* BeCu2Cl4 [I-42m, tetragonal], neutral vacancy on the Be sublattice, simulation box of 35 atoms: PBE0 calculated width of the largest electronic gap close to EF 3.543 eV, calculated HOMO-LUMO gap 0.906 eV, net magnetic moment of the simulation cell (spin only) 2 Bohr magnetons, maximum site-projected spin moment 0.193 Bohr magnetons
* K4UPu3O12 [Immm]: r2SCAN meta-GGA hole eff. mass (b direction) 2.1 mₑ, hole effective mass along a 6.2 mₑ, effective mass of holes in the c direction 7.7 mₑ